According to OFR2, neutral molybdenum on the tungsten site (site 2 of 3) in TaW$_5$Mo$_6$ (Immm) (24-atom cell, from the pure elements) (remark: doubtful: it includes the strain energy of another functional's geometry) has a ΔE$_f$ of 0.0 eV.

According to r2SCAN, Cd$_2$Be$_3$S$_2$Te$_3$ (R3m) has a directionally averaged hole effective mass (harmonic mean) of 0.403 m0.

At the r2SCAN level, Ti3Pt3Zn2 (Immm) shows a bulk elastic modulus of 181 GPa.

According to r2SCAN, vanadium dioxide (I4$_1$/amd) has a formation energy of -2.6 eV/atom. As measured, VO2 (II) has a formation enthalpy of -721 kJ/mol (298 K).

At the r2SCANh level, Ba$_2$LaNbO$_6$ (C2/m) shows a calculated E$_g$ of 4.4 eV.

According to HSE06, Ge$_2$As$_2$S$_7$ (Pna2$_1$) has a calculated direct gap E$_g$^dir of 3.34 eV.

According to r2SCAN+rVV10, the Sr(111)/VB(101) interface has a work of separation of 2.10 J/m2, a W$_{adh}$ (upper limit 2 × metal surface energy) of 0.86 J/m2, a Young contact angle θ$_Y$ of 0 ° and a separation between the metal and substrate slabs of 2.26 Å.

At the r2SCAN + SOC level, monoclinic RbK2InCl4 (No. 10) shows a valence-band spin splitting of 0.00 meV, a spin-splitting parameter α of the valence band of 0.00 eV Å, a SOC-induced conduction-band spin splitting of 0.00 meV and a k-linear conduction-band spin-splitting coefficient of 0.00 eV Å.